Computed values

When Zn3Mg3S2Te4 (space group P1) is calculated with r2SCAN+rVV10, the cell volume V (12 atoms) is 324.8 Å³.
We ran r2SCAN on La5S8I15 (space group P1) and found that its cell volume V is 1245 Å³, its number of atoms in the cell is 28 and its volume per atom is 44.45 Å³.
When USn (space group Pm-3m) is calculated with PBEsol, the cell volume V is 49.86 Å³ and the number of atoms in the cell is 2.
We ran r2SCAN on ZnPt4Sc3 (space group P4/mmm) and found that its cell volume V (Z = 1) is 134.2 Å³.
When Co2LaB2C (space group I4/mmm) is calculated with r2SCAN+rVV10, the cell volume V (12 atoms) is 139.8 Å³ and the volume per atom is 11.65 Å³.
When PbPtBr6 (space group I-4) is calculated with r2SCAN+rVV10, the cell volume V (16 atoms) is 478.4 Å³.
We ran r2SCAN on Al6CuPd3Fe2 (space group P4/mmm) and found that its cell volume V is 158.9 Å³ and its number of formula units Z is 1.
When SnTlCsS3 (space group P-1) is calculated with r2SCAN+rVV10, the cell volume V (Z = 2) is 385.7 Å³.
When TiWS2Se2 (space group P3m1) is calculated with rev-vdW-DF2, the cell volume V is 118.6 Å³ and the number of atoms in the cell is 6.
We ran r2SCAN on BeMg2Te2Se (space group Cm) and found that its cell volume V is 662.0 Å³ and its number of formula units Z is 4.
When In5N2PAs2 (space group Cm) is calculated with HSE03, the cell volume V (Z = 2) is 438.1 Å³.
We ran MACE-MPA-0 (machine-learned potential) on Sr3CaAu (space group Pm-3m) and found that its cell volume V (Z = 1) is 234.6 Å³.
When CaBa2O3 (space group Immm) is calculated with rigid-ion Morse (force field), the cell volume V (12 atoms) is 218.4 Å³ and the volume per atom is 18.20 Å³.
We ran r2SCAN on NiCu2Se2 (space group Ibam) and found that its cell volume V is 307.0 Å³ and its number of formula units Z is 4.
We ran r2SCAN+U on FeBiCaO4 (space group Pca21) and found that its cell volume V (Z = 4) is 373.5 Å³.
When Fe3N (space group P6322) is calculated with r2SCAN (remark: doubtful), the cell volume V (Z = 2) is 81.97 Å³ and the volume per atom is 10.25 Å³.